DFT results

| crystal | space group | theory | result |
|---|---|---|---|
| Mg2CoGe | P63/mmc | r2SCAN | orbital-resolved DOS at E_F for Co 3d (eV⁻¹ per Co atom) 0.61; orbital-resolved DOS at E_F for Ge 4s (eV⁻¹ per Ge atom) 0.027; orbital-resolved DOS at E_F for Ge 4p (eV⁻¹ per Ge atom) 0.27 |
| monoclinic La₄O₂Se₃ | C2/m, #12 | r2SCAN | orbital-resolved DOS at E_F for La 5d (eV⁻¹ per La atom) 0.59; orbital-resolved DOS at E_F for La 4f (eV⁻¹ per La atom) 0.13; orbital-resolved DOS at E_F for O 2p (eV⁻¹ per O atom) 0.045; orbital-resolved DOS at E_F for Se 4p (eV⁻¹ per Se atom) 0.042 |
| orthorhombic NpS₃Ti | Pnma, #62 | r2SCAN | orbital-resolved DOS at E_F for Np 6d (eV⁻¹ per Np atom) 0.095; orbital-resolved DOS at E_F for Np 5f (eV⁻¹ per Np atom) 0.14; orbital-resolved DOS at E_F for Ti 3d (eV⁻¹ per Ti atom) 0.86; orbital-resolved DOS at E_F for S 3p (eV⁻¹ per S atom) 0.060 |
| monoclinic Au₃C₃Ta₄V₂ | C2/c, #15 | r2SCAN | orbital-resolved DOS at E_F for Ta 5d (eV⁻¹ per Ta atom) 0.70; orbital-resolved DOS at E_F for V 3d (eV⁻¹ per V atom) 1.32; orbital-resolved DOS at E_F for Au 5d (eV⁻¹ per Au atom) 0.17; orbital-resolved DOS at E_F for C 2p (eV⁻¹ per C atom) 0.079 |
| Sc3Au4Sn4 | Immm | r2SCAN | orbital-resolved DOS at E_F for Sc 3d (eV⁻¹ per Sc atom) 0.61; orbital-resolved DOS at E_F for Au 5d (eV⁻¹ per Au atom) 0.059; orbital-resolved DOS at E_F for Sn 5s (eV⁻¹ per Sn atom) 0.021; orbital-resolved DOS at E_F for Sn 5p (eV⁻¹ per Sn atom) 0.16 |
| tetragonal FeRhSc₂ | P4/mmm, #123 | r2SCAN | orbital-resolved DOS at E_F for Sc 3d (eV⁻¹ per Sc atom) 0.50; orbital-resolved DOS at E_F for Fe 3d (eV⁻¹ per Fe atom) 1.57; orbital-resolved DOS at E_F for Rh 4d (eV⁻¹ per Rh atom) 0.25 |
| monoclinic Au₄Ba₃Si₄ | C2/m, #12 | r2SCAN | orbital-resolved DOS at E_F for Ba 5d (eV⁻¹ per Ba atom) 0.55; orbital-resolved DOS at E_F for Au 5d (eV⁻¹ per Au atom) 0.13; orbital-resolved DOS at E_F for Si 3p (eV⁻¹ per Si atom) 0.65 |
| tetragonal Ca₂Pt₃Si₄Zr | P4̄m2, #115 | r2SCAN | orbital-resolved DOS at E_F for Ca 3d (eV⁻¹ per Ca atom) 0.20; orbital-resolved DOS at E_F for Zr 4d (eV⁻¹ per Zr atom) 0.72; orbital-resolved DOS at E_F for Pt 5d (eV⁻¹ per Pt atom) 0.23; orbital-resolved DOS at E_F for Si 3p (eV⁻¹ per Si atom) 0.29 |
| cubic Co₆CuLa₁₂ | Im3̄, #204 | r2SCAN | orbital-resolved DOS at E_F for La 5d (eV⁻¹ per La atom) 0.77; orbital-resolved DOS at E_F for La 4f (eV⁻¹ per La atom) 0.082; orbital-resolved DOS at E_F for Co 3d (eV⁻¹ per Co atom) 0.65; orbital-resolved DOS at E_F for Cu 3d (eV⁻¹ per Cu atom) 0.053 |
| Sr2MgPt2Al | Ibam | r2SCAN | orbital-resolved DOS at E_F for Sr 4d (eV⁻¹ per Sr atom) 0.48; orbital-resolved DOS at E_F for Pt 5d (eV⁻¹ per Pt atom) 0.19; orbital-resolved DOS at E_F for Al 3p (eV⁻¹ per Al atom) 0.73 |
| tetragonal Hf₂MnSi₂ | P4/mbm, #127 | r2SCAN | orbital-resolved DOS at E_F for Hf 5d (eV⁻¹ per Hf atom) 0.54; orbital-resolved DOS at E_F for Mn 3d (eV⁻¹ per Mn atom) 0.68; orbital-resolved DOS at E_F for Si 3p (eV⁻¹ per Si atom) 0.084 |
| tetragonal NiRhSc₂ | P4/mmm, #123 | r2SCAN | orbital-resolved DOS at E_F for Sc 3d (eV⁻¹ per Sc atom) 0.40; orbital-resolved DOS at E_F for Ni 3d (eV⁻¹ per Ni atom) 0.53; orbital-resolved DOS at E_F for Rh 4d (eV⁻¹ per Rh atom) 0.30 |
| orthorhombic AlLa₆Ni₂ | Immm, #71 | r2SCAN | orbital-resolved DOS at E_F for La 5d (eV⁻¹ per La atom) 0.75; orbital-resolved DOS at E_F for La 4f (eV⁻¹ per La atom) 0.093; orbital-resolved DOS at E_F for Ni 3d (eV⁻¹ per Ni atom) 0.23; orbital-resolved DOS at E_F for Al 3p (eV⁻¹ per Al atom) 0.31 |
| orthorhombic BiCoSe | Pmn2₁, #31 | r2SCAN | orbital-resolved DOS at E_F for Bi 6s (eV⁻¹ per Bi atom) 0.019; orbital-resolved DOS at E_F for Bi 6p (eV⁻¹ per Bi atom) 0.11; orbital-resolved DOS at E_F for Co 3d (eV⁻¹ per Co atom) 0.28; orbital-resolved DOS at E_F for Se 4p (eV⁻¹ per Se atom) 0.099 |
| tetragonal Cl₁₀Cs₃ORu₂ | I4/mmm, #139 | r2SCAN+rVV10 | orbital-resolved DOS at E_F for Ru 4d (eV⁻¹ per Ru atom) 2.30; orbital-resolved DOS at E_F for O 2p (eV⁻¹ per O atom) 0.001; orbital-resolved DOS at E_F for Cl 3p (eV⁻¹ per Cl atom) 0.30 |
| hexagonal RuSe₂Zr₆ | P6̄2m, #189 | r2SCAN | orbital-resolved DOS at E_F for Zr 4d (eV⁻¹ per Zr atom) 0.82; orbital-resolved DOS at E_F for Ru 4d (eV⁻¹ per Ru atom) 0.48; orbital-resolved DOS at E_F for Se 4p (eV⁻¹ per Se atom) 0.052 |
| rhombohedral CuLi₄Pu₃S₈ | R3̄m, #166 | r2SCAN | orbital-resolved DOS at E_F for Cu 3d (eV⁻¹ per Cu atom) 1.23; orbital-resolved DOS at E_F for Pu 6d (eV⁻¹ per Pu atom) 0.074; orbital-resolved DOS at E_F for Pu 5f (eV⁻¹ per Pu atom) 2.18; orbital-resolved DOS at E_F for S 3p (eV⁻¹ per S atom) 0.18 |
| tetragonal Ir₃La₂PdSb₄ | P4̄m2, #115 | r2SCAN | orbital-resolved DOS at E_F for La 5d (eV⁻¹ per La atom) 0.70; orbital-resolved DOS at E_F for La 4f (eV⁻¹ per La atom) 0.13; orbital-resolved DOS at E_F for Ir 5d (eV⁻¹ per Ir atom) 0.66; orbital-resolved DOS at E_F for Pd 4d (eV⁻¹ per Pd atom) 0.36; orbital-resolved DOS at E_F for Sb 5s (eV⁻¹ per Sb atom) 0.052; orbital-resolved DOS at E_F for Sb 5p (eV⁻¹ per Sb atom) 0.34 |
| orthorhombic AgNi₅Zn₆ | Cmmm, #65 | r2SCAN | orbital-resolved DOS at E_F for Ni 3d (eV⁻¹ per Ni atom) 0.34; orbital-resolved DOS at E_F for Ag 4d (eV⁻¹ per Ag atom) 0.036; orbital-resolved DOS at E_F for Zn 3d (eV⁻¹ per Zn atom) 0.008 |
| Rb2YPaSe4 | P2/m | r2SCAN+rVV10 | orbital-resolved DOS at E_F for Y 4d (eV⁻¹ per Y atom) 0.32; orbital-resolved DOS at E_F for Pa 6d (eV⁻¹ per Pa atom) 0.71; orbital-resolved DOS at E_F for Pa 5f (eV⁻¹ per Pa atom) 2.05; orbital-resolved DOS at E_F for Se 4p (eV⁻¹ per Se atom) 0.035 |
| orthorhombic AgAu₃Ba₂ | Fmmm, #69 | r2SCAN | orbital-resolved DOS at E_F for Ba 5d (eV⁻¹ per Ba atom) 0.39; orbital-resolved DOS at E_F for Ag 4d (eV⁻¹ per Ag atom) 0.022; orbital-resolved DOS at E_F for Au 5d (eV⁻¹ per Au atom) 0.034 |
| tetragonal Ni₄Pt₅ | I4/mmm, #139 | r2SCAN | orbital-resolved DOS at E_F for Ni 3d (eV⁻¹ per Ni atom) 0.68; orbital-resolved DOS at E_F for Pt 5d (eV⁻¹ per Pt atom) 0.49 |
| monoclinic AlP₂Pd₈ | C2/m, #12 | r2SCAN | orbital-resolved DOS at E_F for Pd 4d (eV⁻¹ per Pd atom) 0.22; orbital-resolved DOS at E_F for Al 3p (eV⁻¹ per Al atom) 0.33; orbital-resolved DOS at E_F for P 3p (eV⁻¹ per P atom) 0.37 |
| orthorhombic PPdPt₂ | Cmcm, #63 | r2SCAN | orbital-resolved DOS at E_F for Pd 4d (eV⁻¹ per Pd atom) 0.24; orbital-resolved DOS at E_F for Pt 5d (eV⁻¹ per Pt atom) 0.24; orbital-resolved DOS at E_F for P 3p (eV⁻¹ per P atom) 0.21 |